{"compound": "CdCN2", "space_group": "R-3m", "method": "optB86b-vdW", "unit cell volume (hexagonal axes, Z = 3) [Å³]": 158.8}
{"compound": "Os", "space_group": "P63/mmc", "method": "PBE+D3", "unit-cell volume [Å³]": 28.02, "number of atoms in the cell": 2, "volume per atom [Å³]": 14.01}
{"compound": "rhombohedral S", "space_group": "R-3, No. 148", "method": "r2SCAN+rVV10", "unit cell volume (hexagonal axes, 18 atoms) [Å³]": 416.0}
{"compound": "RuFeS4", "space_group": "P2/m", "method": "PBEsol", "volume of the unit cell [Å³]": 84.30, "number of formula units Z": 1}
{"compound": "trigonal LaDyCu2Si2", "space_group": "P-3m1, No. 164", "method": "SevenNet-0 (machine-learned potential)", "volume of the conventional unit cell (Z = 1) [Å³]": 119.6, "volume per atom [Å³]": 19.94}
{"compound": "tetragonal NbAg5Zn4", "space_group": "P4/mmm, No. 123", "method": "HSE06", "cell volume (Z = 1) [Å³]": 162.8}
{"compound": "monoclinic PbCr2O5", "space_group": "P21/m, No. 11", "method": "PBEsol", "remark": "not the ground state", "unit cell volume (Z = 2) [Å³]": 207.4}
{"compound": "trigonal SnSbCl", "space_group": "P3m1, No. 156", "method": "PET-OMAD-S (machine-learned potential)", "remark": "doubtful: it relaxed to a cell whose proportions differ from the given one's by over 8%", "cell volume V (3 atoms) [Å³]": 84.89}
{"compound": "trigonal TiCo2P2", "space_group": "P-3m1, No. 164", "method": "r2SCAN", "volume of the conventional unit cell [Å³]": 64.07, "number of atoms in the cell": 5, "volume per atom [Å³]": 12.81}
{"compound": "rhombohedral MnCrTe2Cl", "space_group": "R3m, No. 160", "method": "r2SCAN+rVV10", "conventional cell volume (hexagonal axes, 15 atoms) [Å³]": 376.4}
{"compound": "hexagonal ReN2H", "space_group": "P63mc, No. 186", "method": "r2SCAN+rVV10", "cell volume V [Å³]": 70.56, "number of formula units Z": 2}
{"compound": "monoclinic PtPd4Bi", "space_group": "C2/m, No. 12", "method": "PET-MAD-S 1.6 (machine-learned potential)", "unit cell volume (Z = 2) [Å³]": 198.4}
{"compound": "monoclinic Sr2PtI", "space_group": "P21/m, No. 11", "method": "PET-MAD-S 1.6 (machine-learned potential)", "cell volume [Å³]": 260.4, "number of atoms in the cell": 8}
{"compound": "monoclinic Mg2HfSiO6", "space_group": "Cc, No. 9", "method": "PBEsol", "cell volume V [Å³]": 445.2, "number of formula units Z": 4}
{"compound": "tetragonal ZnAl2SiAs4", "space_group": "I-42m, No. 121", "method": "rSCAN", "unit cell volume [Å³]": 354.8, "number of formula units Z": 2}
{"compound": "trigonal Y2ZnMn2N4", "space_group": "P3m1, No. 156", "method": "r2SCAN+rVV10", "unit cell volume (9 atoms) [Å³]": 118.4}
{"compound": "Ag2SnGeBr6", "space_group": "R3", "method": "PET-MAD-S 1.6+D3(BJ) (machine-learned potential)", "volume of the conventional unit cell (hexagonal axes, 30 atoms) [Å³]": 929.1}
{"compound": "tetragonal ZnPt(CN)4", "space_group": "P42/mcm, No. 132", "method": "r2SCAN", "cell volume [Å³]": 386.2, "number of atoms in the cell": 20}
{"compound": "monoclinic Ti2GaSi2", "space_group": "C2/m, No. 12", "method": "PBEsol", "conventional cell volume [Å³]": 147.6, "number of atoms in the cell": 10, "volume per atom [Å³]": 14.76}
{"compound": "trigonal Mg4SnSiO8", "space_group": "P3m1, No. 156", "method": "PBEsol", "volume of the unit cell (14 atoms) [Å³]": 158.6}
{"compound": "Pb2TiVSe6", "space_group": "Pmm2", "method": "LDA", "unit-cell volume (10 atoms) [Å³]": 246.5}
{"compound": "triclinic Sc2TiWN5H", "space_group": "P1, No. 1", "method": "r2SCAN", "volume of the unit cell [Å³]": 102.3, "number of formula units Z": 1}
{"compound": "HfTi3N4", "space_group": "Cmmm", "method": "MACE-MPA-0 (machine-learned potential)", "cell volume (16 atoms) [Å³]": 162.5}
{"compound": "tetragonal Pb6CdS7", "space_group": "I4/mmm, No. 139", "method": "PBEsol", "cell volume (28 atoms) [Å³]": 697.9}